{"formula": "Ta3N5(001)/Ba2TiO4(10-1) interface", "xc": "r2SCAN+rVV10", "interfacial work of separation [J/m^2]": 1.79, "shortest nearest-neighbour distance across the interface [Å]": 1.93, "interface dipole (ID) [eV]": 0.47}
{"formula": "HfH2(101)/CaMg2As2(0001) interface", "xc": "r2SCAN+rVV10", "remark": "this method failed a lab check: work of separation", "interfacial work of separation [J/m^2]": 1.03}
{"formula": "1T'-MoTe2(001)/Se(10-10) interface", "xc": "r2SCAN+rVV10", "remark": "this method failed a lab check: work of separation", "interfacial work of separation [J/m^2]": 0.26}
{"formula": "FeRh(110)/Au(110) interface", "xc": "r2SCAN+rVV10", "interfacial work of separation [J/m^2]": 3.07, "shortest nearest-neighbour distance across the interface [Å]": 2.59, "ΔΦ (FeRh relative to Au) [eV]": -0.0373}
{"formula": "IrGe(001)/c-BN(100) interface", "xc": "r2SCAN+rVV10", "remark": "this method failed a lab check: work of separation", "interfacial work of separation [J/m^2]": 2.86}
{"formula": "ScNiSb(110)/Pr2O2Te(103) interface", "xc": "r2SCAN+rVV10", "interfacial work of separation [J/m^2]": 1.12, "shortest nearest-neighbour distance across the interface [Å]": 2.03, "interface dipole (ID) [eV]": 0.818}
{"formula": "Pbam Ca2SnO4(010) on R-3m NiBr2(0001)", "xc": "r2SCAN+rVV10", "interfacial work of separation [J/m^2]": 0.398, "shortest nearest-neighbour distance across the interface [Å]": 3.09, "interface dipole (ID) [eV]": -0.687}
{"formula": "Y3Al5O12(110)/ErNiSb(110) interface", "xc": "r2SCAN+rVV10", "interfacial work of separation [J/m^2]": 1.89, "shortest nearest-neighbour distance across the interface [Å]": 1.97, "interface dipole (ID) [eV]": -0.182}
{"formula": "F-43m BeTe(110) on F-43m BP(110)", "xc": "r2SCAN+rVV10", "interfacial work of separation [J/m^2]": 0.923, "shortest nearest-neighbour distance across the interface [Å]": 2.02, "interface dipole (ID) [eV]": -1.07}
{"formula": "interface between K(110) and rhombohedral oxyfluoride-type YOF(0001)", "xc": "r2SCAN+rVV10", "remark": "this method failed a lab check: a work of adhesion's change between two substrates", "interfacial work of separation [J/m^2]": 0.200, "min(W_sep, 2γ_metal) [J/m^2]": 0.196, "equilibrium contact angle [degrees]": 61.1}
{"formula": "interface between Rh(001) and MnP-type PdSi(111)", "xc": "r2SCAN+rVV10", "remark": "this method failed its lab check", "interfacial work of separation [J/m^2]": 4.69, "min(W_sep, 2γ_metal) [J/m^2]": 4.69, "equilibrium contact angle [degrees]": 58}
{"formula": "Fm-3m Cu(111) on P6/mmm AlB2(0001)", "xc": "r2SCAN+rVV10", "interfacial work of separation [J/m^2]": 3.33, "shortest nearest-neighbour distance across the interface [Å]": 2.05, "ΔΦ (Cu relative to AlB2) [eV]": -1.24}